Simulation summary

Crystal & Symmetry & Theory & Result \\
\hline
rhombohedral CeBiSe2F2 & R-3m & r2SCAN & electron density of states mass 0.82 m_e; effective density of conduction states at 300 K 1.9e+19 per cm³; distance to the next conduction band of its spin 0.12 eV; distance to the conduction bottom of the other spin 0.00 eV; hole density of states mass 28 m_e; effective density of valence states at 300 K 3.6e+21 per cm³ \\
KHgMnBr5 & C2/c & r2SCAN+U+rVV10 & electron density of states mass 0.58 m_e; effective density of conduction states at 300 K 1.1e+19 per cm³; distance to the next conduction band of its spin 0.35 eV; hole mass 6.3 m_e; hole density of states mass 7.2 m_e; effective density of valence states at 300 K 4.8e+20 per cm³ \\
monoclinic CsCoRhSe3 & P2_1/m & r2SCAN+rVV10 & electron density of states mass 5.7 m_e; effective density of conduction states at 300 K 3.4e+20 per cm³; distance to the next conduction band of its spin 0.04 eV; hole mass 3.1 m_e; hole density of states mass 4.1 m_e; effective density of valence states at 300 K 2e+20 per cm³ \\
orthorhombic Mn3O2F4 & Pmn2_1 & r2SCAN+U & electron density of states mass 1.6 m_e; effective density of conduction states at 300 K 5e+19 per cm³; distance to the next conduction band of its spin 0.00 eV; distance to the conduction bottom of the other spin 2.75 eV; hole mass 3.5 m_e; hole density of states mass 6.8 m_e \\
monoclinic Sc2NiPtSb2 & Pm & r2SCAN & electron density of states mass 1.0 m_e; effective density of conduction states at 300 K 2.6e+19 per cm³; distance to the next conduction band 0.27 eV; hole mass 0.41 m_e; hole density of states mass 0.84 m_e; effective density of valence states at 300 K 1.9e+19 per cm³ \\
tetragonal FrLiMgTe2 & I-4m2 & r2SCAN+rVV10 & electron density of states mass 0.39 m_e; effective density of conduction states at 300 K 6.1e+18 per cm³; distance to the next conduction band 0.45 eV; hole mass 2.0 m_e; hole density of states mass 5.7 m_e; effective density of valence states at 300 K 3.5e+20 per cm³ \\
monoclinic C14H14MnN10 & P2_1/c & r2SCAN+rVV10 & electron density of states mass 3.4 m_e; effective density of conduction states at 300 K 1.5e+20 per cm³; distance to the next conduction band of its spin 0.18 eV; hole mass 21 m_e; hole density of states mass 16 m_e; effective density of valence states at 300 K 1.6e+21 per cm³ \\
orthorhombic RbNaPtS2 & Cmc2_1 & r2SCAN & electron density of states mass 3.2 m_e; effective density of conduction states at 300 K 1.5e+20 per cm³; distance to the next conduction band 0.18 eV; hole mass 1.3 m_e; hole density of states mass 4.2 m_e; effective density of valence states at 300 K 2.2e+20 per cm³ \\
FeAm2SbO7 & Imma & r2SCAN+U & electron density of states mass 3.4 m_e; effective density of conduction states at 300 K 1.6e+20 per cm³; distance to the next conduction band of its spin 0.13 eV; distance to the conduction bottom of the other spin 0.58 eV; hole mass 3.3 m_e; hole density of states mass 3.3 m_e \\
orthorhombic Lu3O2F5 & Pnma & r2SCAN & electron density of states mass 0.51 m_e; effective density of conduction states at 300 K 9.2e+18 per cm³; distance to the next conduction band 0.36 eV; hole mass 2.8 m_e; hole density of states mass 7.8 m_e; effective density of valence states at 300 K 5.5e+20 per cm³ \\
Cd2AsCl2 & P21/c & r2SCAN+rVV10 & electron density of states mass 0.77 m_e; effective density of conduction states at 300 K 1.7e+19 per cm³; distance to the next conduction band 0.00 eV; hole mass 0.52 m_e; hole density of states mass 1.1 m_e; effective density of valence states at 300 K 3e+19 per cm³ \\
tetragonal Rb2CuCl7 & I4/mmm & r2SCAN+rVV10 & electron density of states mass 2.0 m_e; effective density of conduction states at 300 K 7.1e+19 per cm³; distance to the next conduction band 1.68 eV; hole mass 1.7 m_e; hole density of states mass 10 m_e; effective density of valence states at 300 K 8.3e+20 per cm³ \\
monoclinic C4H18CaCl2O8 & C2/c & r2SCAN+rVV10 & electron density of states mass 0.75 m_e; effective density of conduction states at 300 K 1.6e+19 per cm³; distance to the next conduction band 0.94 eV; hole mass 18 m_e; hole density of states mass 14 m_e; effective density of valence states at 300 K 1.3e+21 per cm³ \\
monoclinic K3Sr2BiO6 & C2/m & r2SCAN & electron density of states mass 0.56 m_e; effective density of conduction states at 300 K 1e+19 per cm³; distance to the next conduction band 3.77 eV; hole mass 5.2 m_e; hole density of states mass 15 m_e; effective density of valence states at 300 K 1.4e+21 per cm³ \\
sulvanite-type copper vanadium selenide & - & r2SCAN & electron density of states mass 4.1 m_e; effective density of conduction states at 300 K 2.1e+20 per cm³; distance to the next conduction band 0.05 eV; hole mass 0.76 m_e; hole density of states mass 1.8 m_e; effective density of valence states at 300 K 6.2e+19 per cm³ \\
rhombohedral Li2SrPbCl6 & R3 & r2SCAN+rVV10 & electron density of states mass 0.86 m_e; effective density of conduction states at 300 K 2e+19 per cm³; distance to the next conduction band 1.27 eV; hole mass 4.4 m_e; hole density of states mass 14 m_e; effective density of valence states at 300 K 1.2e+21 per cm³ \\
orthorhombic AgMnZrS4 & Imma & r2SCAN & electron density of states mass 1.2 m_e; effective density of conduction states at 300 K 3.2e+19 per cm³; distance to the next conduction band of its spin 1.15 eV; hole mass 0.84 m_e; hole density of states mass 1.2 m_e; effective density of valence states at 300 K 3.2e+19 per cm³ \\
orthorhombic SrSn3Te4 & Cmmm & r2SCAN+rVV10 & electron density of states mass 0.25 m_e; effective density of conduction states at 300 K 3.1e+18 per cm³; distance to the next conduction band 0.00 eV; hole mass 0.062 m_e; hole density of states mass 0.068 m_e; effective density of valence states at 300 K 4.5e+17 per cm³ \\
tetragonal Ba2GeSb4S10 & P4_2/mbc & r2SCAN+rVV10 & electron density of states mass 0.45 m_e; effective density of conduction states at 300 K 7.4e+18 per cm³; distance to the next conduction band 0.23 eV; hole mass 1.1 m_e; hole density of states mass 0.99 m_e; effective density of valence states at 300 K 2.5e+19 per cm³ \\
monoclinic CsYP4O12 & P2_1/c & r2SCAN & electron density of states mass 0.56 m_e; effective density of conduction states at 300 K 1e+19 per cm³; distance to the next conduction band 0.33 eV; hole mass 31 m_e; hole density of states mass 15 m_e; effective density of valence states at 300 K 1.5e+21 per cm³ \\
triclinic Mg2FeTeO6 & P1 & r2SCAN+U & electron density of states mass 0.43 m_e; effective density of conduction states at 300 K 7.2e+18 per cm³; distance to the next conduction band of its spin 1.21 eV; hole density of states mass 26 m_e; effective density of valence states at 300 K 3.2e+21 per cm³; distance to the next valence band of its spin 1.19 eV \\
triclinic RbPdHCl6 & P-1 & r2SCAN+rVV10 & electron density of states mass 2.4 m_e; effective density of conduction states at 300 K 9.5e+19 per cm³; distance to the next conduction band 0.33 eV; hole mass 2.2 m_e; hole density of states mass 5.3 m_e; effective density of valence states at 300 K 3.1e+20 per cm³ \\
orthorhombic SmEuCuS3 & Pnma & r2SCAN & electron density of states mass 1.2 m_e; effective density of conduction states at 300 K 3.3e+19 per cm³; distance to the next conduction band of its spin 0.17 eV; distance to the next valence band of its spin 0.00 eV \\
triclinic C17H11Br2NO2 & P-1 & r2SCAN+rVV10 & electron density of states mass 6.3 m_e; effective density of conduction states at 300 K 3.9e+20 per cm³; distance to the next conduction band 0.28 eV; hole mass 5.8 m_e; hole density of states mass 5.8 m_e; effective density of valence states at 300 K 3.5e+20 per cm³ \\
C10H10N2O2S & Cc & r2SCAN+rVV10 & electron density of states mass 5.8 m_e; effective density of conduction states at 300 K 3.5e+20 per cm³; distance to the next conduction band 0.12 eV; hole mass 3.8 m_e; hole density of states mass 3.2 m_e; effective density of valence states at 300 K 1.4e+20 per cm³ \\
orthorhombic Rb2AuH & Cmcm & r2SCAN+rVV10 & electron density of states mass 1.0 m_e; effective density of conduction states at 300 K 2.7e+19 per cm³; distance to the next conduction band 1.23 eV; hole mass 0.81 m_e; hole density of states mass 1.4 m_e; effective density of valence states at 300 K 4.1e+19 per cm³ \\
rhombohedral K3Tl3HgBr8 & R-3m & r2SCAN+rVV10 & electron density of states mass 1.0 m_e; effective density of conduction states at 300 K 2.5e+19 per cm³; distance to the next conduction band 1.56 eV; hole mass 1.3 m_e; hole density of states mass 1.5 m_e; effective density of valence states at 300 K 4.5e+19 per cm³ \\
triclinic C13H11AgClN3 & P-1 & r2SCAN+rVV10 & electron density of states mass 6.4 m_e; effective density of conduction states at 300 K 4.1e+20 per cm³; distance to the next conduction band 0.02 eV; hole mass 9.5 m_e; hole density of states mass 7.2 m_e; effective density of valence states at 300 K 4.8e+20 per cm³ \\
monoclinic Cu2SO4 (copper(I) sulfate) & C2/c & r2SCAN & electron density of states mass 0.83 m_e; effective density of conduction states at 300 K 1.9e+19 per cm³; distance to the next conduction band 1.65 eV; hole mass 3.9 m_e; hole density of states mass 5.8 m_e; effective density of valence states at 300 K 3.5e+20 per cm³ \\
monoclinic CeY3S6 & P2_1/m & r2SCAN & electron density of states mass 0.92 m_e; effective density of conduction states at 300 K 2.2e+19 per cm³; distance to the next conduction band of its spin 0.29 eV; hole density of states mass 23 m_e; effective density of valence states at 300 K 2.7e+21 per cm³; distance to the next valence band of its spin 0.01 eV \\
rhombohedral Zn2P2Se6 (zinc phosphorus triselenide) & R-3 & r2SCAN+rVV10 & electron density of states mass 0.25 m_e; effective density of conduction states at 300 K 3.1e+18 per cm³; distance to the next conduction band 0.80 eV; hole mass 0.69 m_e; hole density of states mass 3.2 m_e; effective density of valence states at 300 K 1.4e+20 per cm³ \\
12R-Cs2NaCrF6 & - & r2SCAN+U & electron density of states mass 10 m_e; effective density of conduction states at 300 K 8.5e+20 per cm³; distance to the next conduction band of its spin 0.03 eV; distance to the conduction bottom of the other spin 0.86 eV; hole density of states mass 27 m_e; effective density of valence states at 300 K 3.4e+21 per cm³ \\